compound  space group  case  method  remark  result  observed
Mn3Ni2RhAs3  Amm2  -  r²SCAN  -  volume 14 Å³/atom  -
TaMnNiPt  Pmmm  -  r2SCAN + spin-orbit coupling  -  orbital moments (spins along a, Ta) -0.053 μB; orbital moments (spins along b, Ta) -0.043 μB  -
Sr6Y2Al4O15  C2  -  HSE  -  electronic permittivity 3.13; refractive index 1.77; birefringence 0.017; reflectance below the gap 0.077; electronic polarisability 38.5 Å³ per formula unit  -
BN  P63/mmc  -  Boltzmann equation in the hybrid HSE06+D3  relaxed again to a c axis 18% shorter than its try's  ratio of the best direction's lattice thermal conductivity to the worst's at 300 K by the Boltzmann equation in HSE06 62.22; share of the lattice thermal conductivity that is tunnelling between modes at 300 K by the Boltzmann equation in HSE06 0.08 %; mean width of the phonons, as a share of their frequency, at 300 K by the Boltzmann equation in HSE06 0.47 %; lattice thermal conductivity in its worst direction at 300 K by the Boltzmann equation in HSE06 4.84 W/(m K); mean lattice thermal conductivity in HSE06 at 300 K 202.4 W/(m K)  BN (cubic, F-43m): thermal conductivity 6 W/(cm K) (300 K)
NiVGe  I4/mmm  -  SevenNet-l3i5 (machine-learned potential)  -  elastic constant C11 168.1 GPa; elastic constant C12 144.5 GPa; elastic constant C13 125.9 GPa; elastic constant C33 282.5 GPa; elastic constant C44 -58.66 GPa  -
Li2Pb2WO6  P-3  -  r2SCAN+rVV10 shifted to the HSE06 gap  -  refractive index at 589 nm (across c) 2.30; refractive index at 589 nm (along c) 2.34  -
Sr2Mn2O5  Cmmm  -  r2SCAN+U  -  electrons per atom (filled shells, Mn 3d) 5.0; band centre from the valence band top (filled shells, Mn 3d) -4.07 eV; electrons per atom (filled shells, O 2p) 5.2; band centre from the valence band top (filled shells, O 2p) -3.02 eV  -
Cs2Np2(PO4)F7  P21/c  -  r2SCAN shifted to the HSE06 gap  -  refractive index at long wavelengths 1.64; electronic permittivity 2.70; refractive index at 589 nm 1.66; birefringence at long wavelengths 0.015; birefringence at 589 nm 0.018; Abbe number 45  -
LaNi  Cmcm  -  r²SCAN  -  volume 23 Å³/atom  -
Mg2GaSbN4  Pmn21  substitutional O on the N site (ON), site 2a at 0 0.34 0.13  HSE  further charges may be stable  transition level above valence band (+1/0) 2.61 eV; transition level below conduction band (+1/0) 0.03 eV  -
NaGeTaO5  C2/c  -  r2SCAN shifted to the HSE06 gap  -  refractive index at long wavelengths 1.87; electronic permittivity 3.49; refractive index at 589 nm 1.90; birefringence at long wavelengths 0.092; birefringence at 589 nm 0.103; Abbe number 35  -
NiPd4Al  Cmmm  -  r²SCAN  -  log moment slope with log volume 1.17; hydrostatic bulk modulus 178 GPa  -
Ni3RhGe2  Pmc21  -  r²SCAN  -  unscreened plasma energy of free electrons 2.78 eV; least unscreened plasma energy over polarisations 2.07 eV; lowest plasmon 19.36 eV; sunlight absorbed by an opaque piece 44 %; daylight through a 10 nm film 23 %; width of hyperbolic range 0.00 eV  -
MnSeS  P-3m1  2 + 2 superlattice  r2SCAN+rVV10  -  density of states within about 0.4 eV of the Fermi level 0.235 states/eV per atom; spin polarisation near the Fermi level 76.15 %; largest spin moment on one atom 3.301 μB  -
Li3PmTm2Te6  C2/m  -  r2SCAN+rVV10 shifted to the HSE06 gap  4f levels left out  calculated onset above band gap 1.22 eV; onset of direct absorption at 10 per μm 2.87 eV; direct absorption at 589 nm 0.00 per μm; efficiency of an ideal solar cell 0.5 μm thick by direct absorption 5.0 %  -
Hf3Zr3MnBi2  P-62m  -  r²SCAN  -  largest spin moment within a sphere 2.87 μB  -
Nb2O3F3  R-3m  (0001) surface plane, terminated by half a layer of F, with Nb beneath  r²SCAN  -  work function 5.2 eV  -
ZnSiAs2 (110) on Ga2AsP (112) [zincblende (110)], lattice match 2  -  -  r2SCAN+rVV10  not checked against measurements  valence offset (film less substrate) 0.07 eV; conduction offset (film less substrate) 0.01 eV  -
SnGeO4  Cmmm  neutral Sn-site vacancy (VSn), Sn-rich  r²SCAN  -  change of net moment 0.0 μB  -
TaMoAuPt  Pmmm  -  HSE  -  formation energy -0.2 eV/atom  -
Hf2CuSi4  Cmcm  (041) surface plane  r2SCAN+rVV10  -  work function 4.9 eV  -
BaRuO4  I41/a  -  SevenNet-0 (machine-learned potential)  not the ground state  formation energy -1.7 eV/atom  -
Cs3RbAu2P2  Pm  -  HSE  doubtful  mean electron effective mass 0.43 m_e  -
RbEuGeS4  P21  -  r2SCAN+rVV10  -  net magnetic moment 0.9 μB/atom  -